Calculated properties

HgO3Pb (space group R3c) by r²SCAN -> formation enthalpy -0.71 eV/atom
Ni6Pt2Sb (space group P-1) by r²SCAN -> total magnetic moment per atom 0.38 μB/atom
O6Sn3Ta2 (space group P63/mcm) by r2SCAN+rVV10 -> calculated bandgap 0.00 eV
Pt2SnU2 (space group P42/mnm) by r²SCAN -> average U Bader charge 1.60 e, average Pt Bader charge -1.45 e, average Sn Bader charge -0.29 e
CdCr4MgO8 (space group F-43m) by r2SCAN+U -> average volume of magnesium atoms by Bader partitioning 5.4 Å³, average volume of cadmium atoms by Bader partitioning 15.9 Å³, average volume of chromium atoms by Bader partitioning 7.8 Å³, average volume of oxygen atoms by Bader partitioning 12.6 Å³
Ba2CuNi2 (space group P-3m1) by r²SCAN -> bulk resistivity times mean free path, ρ0λ 23.5 10⁻¹⁶ Ω m², ρ × λ (best axis) 21.2 10⁻¹⁶ Ω m², ρ × λ (worst-case axis) 30.1 10⁻¹⁶ Ω m², current spin polarisation (positive for majority spin) 0.00 %
SrBiSe3 (space group C2/m) by DFT-LDA -> formation enthalpy -0.98 eV/atom
B2Co4ReW (space group Amm2) by r²SCAN -> incompressibility 307 GPa
Al3Hf3NiRh2 (space group P-62m) by r²SCAN -> density of states at the Fermi level with spin-orbit coupling 0.53 per eV per atom, cohesive energy per atom with spin-orbit coupling (SOC) 5.72 eV/atom
Ag2Au2Ca3 (space group Cmmm) by r²SCAN -> principal component of the electric field gradient at the silver site -9.94 ×10²¹ V/m², Ag-site field-gradient asymmetry parameter 0.19
CCsFO3Sr (space group P-6m2) by SevenNet-l3i5 (machine-learned potential) -> average volume per atom 18.2 Å^3/atom
Hf2N2O (space group I4/mmm) by GGA-PBEsol -> calculated min. direct gap 2.124 eV
Sr(ClO3)2 (space group Fdd2) by r²SCAN -> refractive index for light polarized along the a axis 1.608, index of refraction for b-polarized light 1.625, refractive index for light polarized along the c axis 1.571
Ir2LaMg3RhY2 (space group Amm2) by r²SCAN -> principal component of the electric field gradient at the lanthanum site -2.25 ×10²¹ V/m², absolute value of eQV_zz/h at the lanthanum nucleus 11.2 MHz, max. NQR freq. (La) 2.35 MHz, principal component of the electric field gradient at the yttrium site 3.48 ×10²¹ V/m², Y-site field-gradient asymmetry parameter 0.80
Al8Mg8N7O8P (space group P1) by HSE -> total magnetic moment per atom 0.00 μB/atom
Cu4FeSe4 (space group I-42m) by r²SCAN (remark: metallic, and in good metals electrons carry most of the heat) -> Pugh's ratio B/G 2.67, speed of longitudinal sound waves 4.19 km s⁻¹, transverse sound velocity 2.09 km s⁻¹, Debye sound velocity vD 2.35 km s⁻¹, θD 261 K, theoretical minimum κL 0.65 W/(m K)
Pd9Y2Zn (space group P4/mmm) by r²SCAN -> worst-axis resistivity scaling figure of merit ρ0 × λ 21.6 ×10⁻¹⁶ Ω m²
GaGe2Ni9 (space group P4/mmm) by r²SCAN -> distance between the nearest nickel and germanium atoms 2.49 Å, smallest nickel–nickel separation d_min 2.49 Å, distance between the nearest nickel and gallium atoms 2.50 Å
cubic Laves phase Au2Na by PBEsol with spin–orbit coupling -> Tc using a Morel–Anderson pseudopotential μ* of 0.10 0.00 K, Tc using a Morel–Anderson pseudopotential μ* of 0.16 0.00 K
Ga2GeSe (space group P-4m2), (112) surface by r2SCAN+rVV10 -> surface ionization potential 5.10 eV
Al4CdSSb4 (space group R3m), vacancy on the Sb sublattice, Wyck. 3a, frac. coords. 0 0 0.95, most defect-favoring growth limit by r2SCAN+rVV10 with HSE06 band edges (remark: further charges may be stable) -> formation energy (charge +3, Fermi level at VBM) 2.88 eV, formation energy (charge +2, Fermi level at VBM) 3.01 eV, formation energy (charge +1, Fermi level at VBM) 2.68 eV, formation energy (charge 0, Fermi level at VBM) 3.34 eV, formation energy (charge -1, Fermi level at VBM) 3.79 eV, formation energy (charge -2, Fermi level at VBM) 5.34 eV
Hg2ZnS3 (space group Cmc21) by HSE -> total magnetic moment per atom 0.00 μB/atom
Ga2Mg3RhY3 (space group P-62m) by r²SCAN -> real permittivity ε′ at 633 nm -1.9, imaginary dielectric function ε2(633 nm) 22
Ga5Sc4Zr (space group P4/mmm) by r²SCAN -> principal component of the electric field gradient at the zirconium site 3.71 ×10²¹ V/m², Zr-site field-gradient asymmetry parameter 0.00, absolute value of eQV_zz/h at the zirconium nucleus 15.8 MHz, max. NQR freq. (Zr) 4.73 MHz
AgMg2Pt (space group Fm-3m) by r²SCAN -> average Mg Bader charge 1.60 e, average Pt Bader charge -2.28 e, average Ag Bader charge -0.92 e
BiLa4SeTe2 (space group P2/m) by r2SCAN+rVV10 (remark: metallic, and in good metals electrons carry most of the heat) -> Pugh's ratio B/G 1.96, speed of longitudinal sound waves 3.86 km s⁻¹, transverse sound velocity 2.13 km s⁻¹, Debye sound velocity vD 2.37 km s⁻¹, θD 220 K, theoretical minimum κL 0.44 W/(m K)
amorphous As40Te42Se18 by r2SCAN+rVV10 (remark: a learned potential made the glass) -> cv (harmonic, 500 K) 0.252 J/(g K), cv (harmonic, 600 K) 0.253 J/(g K)
Co8Fe4GeSi3 (space group Pm-3m) by GGA-PBEsol -> total magnetic moment per atom 1.30 μB/atom
Cl4La3O4Sb (space group Pmm2) by r²SCAN (remark: without LO-TO splitting) -> highest phonon wavenumber at q = 0 (without LO–TO splitting) 518 1/cm
Ge3Se2Te (10-10) (space group P3m1), outermost layer half a layer of GeTe, subsurface GeSe by r2SCAN+rVV10 -> mean E_surf 0.51 J m⁻², mean tensile surface stress averaged over in-plane directions 0.4 N/m
IrNi2Zn3Zr3 (space group P-62m) by r²SCAN -> incompressibility 150 GPa
MnSe6Zr3 (space group R-3) by r²SCAN -> orbital-resolved DOS at EF for Mn 3d (eV⁻¹ per Mn atom) 0.23, orbital-resolved DOS at EF for Zr 4d (eV⁻¹ per Zr atom) 0.82, orbital-resolved DOS at EF for Se 4p (eV⁻¹ per Se atom) 0.092